Calculated properties

rMS-RPBEl run on HfSi2W (Imm2) finished: cell volume V = 127.7 Å³, number of formula units Z = 2
rigid-ion Morse (force field) run on O6Si2Ti (C2) finished: cell volume V = 258.4 Å³, number of atoms in the cell = 18
PBE+D3(BJ) run on FeS2Se2V (P-6m2) finished: cell volume V = 104.0 Å³, number of formula units Z = 1, volume per atom = 17.33 Å³
GGA-PBEsol run on AsO8Sc2V (I-4) finished: cell volume V (24 atoms) = 247.1 Å³
HSE run on In4Al3P7 (R3m) finished: cell volume V (hexagonal axes, 42 atoms) = 982.0 Å³
RPBE run on NiCu2 (Fm-3m) finished: cell volume V = 172.0 Å³, number of atoms in the cell = 12, volume per atom = 14.34 Å³
GGA-PBEsol run on MnSbTi (P6_3/mmc) finished: cell volume V (6 atoms) = 95.56 Å³
PBE+U run on Ba2MnO6Ru (C2/m) finished: cell volume V = 832.8 Å³, number of atoms in the cell = 60
DFT-LDA run on NbTeF2 (P4/mmm) finished: cell volume V = 84.48 Å³, number of formula units Z = 1
rev-vdW-DF2 run on SSeTa4 (P4mm) finished: cell volume V = 107.3 Å³, number of atoms in the cell = 6, volume per atom = 17.88 Å³
r²SCAN+rVV10 run on SSc3Se3 (Cm) finished: cell volume V = 307.9 Å³, number of formula units Z = 2
GGA-PBEsol run on In2Ga4P3Sb3 (P3m1) finished: cell volume V (Z = 1) = 311.9 Å³, volume per atom = 25.99 Å³
PET-OMAD-S (machine-learned potential) run on GaKSe2 (I-42d) finished: cell volume V = 453.1 Å³, number of atoms in the cell = 16, volume per atom = 28.32 Å³
r²SCAN run on BPrPt4 (P6/mmm) finished: cell volume V = 199.1 Å³, number of formula units Z = 2
PET-OMAD-S (machine-learned potential) run on β-Lu2O7Si2 finished: cell volume V (22 atoms) = 279.9 Å³
SevenNet-0 (machine-learned potential) run on Ba2Ge2OY2 (I4/mmm) finished: cell volume V (Z = 2) = 391.4 Å³